First-principles data

When RaI2 (Fm-3m) is calculated with r2SCAN, the volume is 51.2 Å³ per atom.
When Zn3HgW2O8 (P1) is calculated with r2SCAN, the volume is 14.0 Å³ per atom.